According to r2SCAN, SrRuP (P4/nmm) (-2.4% biaxial strain in the (001) plane) (remark: without LO-TO splitting) has a top zone-centre optical mode of 382 cm^-1. According to r2SCAN with HSE06 band edges, a H interstitial (Hᵢ) in Ca₂Ge₇O₁₆ (P4̄b2) (in the growth that favours it most) has a defect formation energy at the valence band maximum (q = +1) of -2.36 eV and a defect formation energy at the valence band maximum (q = -1) of 6.10 eV. According to r2SCAN, In₅AlP₅Sb (Pmm2) has an atomic volume of 26 Å³/atom. According to r2SCAN, Hf₅ZrZn₆ (Immm) has an electronic DOS at the Fermi energy of 0.22 per eV per atom.